r2SCAN predicts that Fe3B2 (iron boride) [P4/mbm] has a conventional cell volume of 88.40 Å³, a number of atoms in the cell of 10 and a volume per atom of 8.840 Å³. PBE gives Ti3Pt3Ge2Si [C2221] a conventional cell volume of 634.7 Å³ and a number of atoms in the cell of 36. r2SCAN gives Hf2WC3 (hafnium tungsten carbide) [P-3m1] a conventional cell volume of 69.90 Å³ and a number of formula units Z of 1. r2SCAN predicts that Al3GaO4 (aluminum gallium oxide) [C2] has a conventional cell volume of 204.6 Å³, a number of formula units Z of 2 and a volume per atom of 12.79 Å³. r2SCAN gives CsCl2 [C2/m] a conventional cell volume of 473.6 Å³ and a number of atoms in the cell of 12. PET-OMAD-S (machine-learned potential) predicts that the Ba-Sr-Mg compound Ba3SrMg4 [Im-3m] has a conventional cell volume of 610.6 Å³ and a number of formula units Z of 2. WC predicts that Mg2CdZnO4 (magnesium cadmium zinc oxide) [P4/mmm] has a conventional cell volume of 85.00 Å³ and a number of formula units Z of 1. LDA gives the Cu-Al compound CuAl3 [Pm-3m] a conventional cell volume (4 atoms) of 57.50 Å³ and a volume per atom of 14.37 Å³. r2SCAN predicts that GdPtAu4 [R3m] has a conventional cell volume (hexagonal axes) of 345.1 Å³ and a number of formula units Z of 3. SevenNet-l3i5 (machine-learned potential) predicts that Bi2RuAlO6 (bismuth ruthenium aluminum oxide) [R-3] has a conventional cell volume (hexagonal axes) of 356.4 Å³ and a number of formula units Z of 3. r2SCAN gives CaPt(CN)2 [R-3m] a conventional cell volume (hexagonal axes) of 298.6 Å³ and a number of formula units Z of 3. PET-MAD-S 1.6+D3(BJ) (machine-learned potential) predicts that FrNaS (francium sodium sulfide) [Cmcm] has a conventional cell volume (12 atoms) of 417.9 Å³. MS0 gives Cs2KCl3 (cesium potassium chloride) [P-3m1] a conventional cell volume (Z = 1) of 234.4 Å³. r2SCAN+U gives CrLaO6Sb [Cc] a conventional cell volume (36 atoms) of 480.2 Å³. SevenNet-l3i5 (machine-learned potential) gives Ta2NbSe3 (tantalum niobium selenide) [R32] a conventional cell volume (hexagonal axes, 18 atoms) of 332.2 Å³. PBEsol predicts that KRbMnF5 (potassium rubidium manganese fluoride) [Pmmm] has a conventional cell volume (Z = 1) of 142.5 Å³. r2SCAN gives Hg4Ge23 (mercury germanide) [Pm-3n] a conventional cell volume (54 atoms) of 1215 Å³ and a volume per atom of 22.50 Å³. r2SCAN+SOC predicts that ordered Sn0.125Si0.375Ge0.5 [P-43m] has a conventional cell volume (8 atoms) of 183.9 Å³. PBEsol gives Mn2C (manganese carbide) [I4/mcm] a conventional cell volume of 100.5 Å³ and a number of atoms in the cell of 12. r2SCAN predicts that AcAs (actinium arsenide) [P63/mmc] has a conventional cell volume (Z = 2) of 136.4 Å³. r2SCAN gives Ca2LaOsO6 [Pc] a conventional cell volume (20 atoms) of 266.8 Å³. r2SCAN+rVV10 gives Br6Cs2Po [Fm-3m] a conventional cell volume (Z = 4) of 1313 Å³. PBEsol+D3(BJ) gives Rb2AgCuTe2 (rubidium silver copper telluride) [P-6m2] a conventional cell volume (6 atoms) of 175.9 Å³. rSCAN predicts that TiV2Mo [F-43m] has a conventional cell volume (16 atoms) of 232.5 Å³. r2SCAN predicts that Ge3PbSe2Te2 [Cm] has a conventional cell volume (16 atoms) of 445.1 Å³ and a volume per atom of 27.82 Å³. PET-OMAD-S (machine-learned potential) gives BaCaAu2P2 (barium calcium gold phosphide) [P-3m1] a conventional cell volume of 134.6 Å³ and a number of formula units Z of 1. r2SCAN gives yttrium tantalate (YTaO4) [I41/amd] a conventional cell volume of 350.6 Å³ and a number of atoms in the cell of 24. PBEsol predicts that the Sn-Cu-Ag compound Sn3CuAg2 [R-3c] has a conventional cell volume (hexagonal axes) of 760.7 Å³ and a number of formula units Z of 6. HSE06 predicts that the Zr-Au-Zn compound ZrAuZn2 [P4/mmm] has a conventional cell volume of 70.28 Å³ and a number of atoms in the cell of 4. PBE+U gives SrNi2F8 (strontium nickel fluoride) [I422] a conventional cell volume (Z = 2) of 324.3 Å³. LDA gives rock salt indium antimonide [Fm-3m] a conventional cell volume (8 atoms) of 214.4 Å³. r2SCAN+U gives F2FeNaO6P2 [P21/c] a conventional cell volume (Z = 4) of 593.3 Å³.